Calculations on monoclinic AuKAsS3 [C2/m] with r2SCAN+rVV10 yield a formation energy of -0.52 eV/atom.
With r2SCAN+rVV10, we obtain for tetragonal In2SbAs [I-42d] a bulk over shear modulus of 2.08, a longitudinal sound speed of 3.89 km/s, a transverse sound speed of 2.10 km/s, a mean sound speed of 2.35 km/s, a Debye temperature of 222 K and a minimum lattice thermal conductivity of 0.45 W/(m K).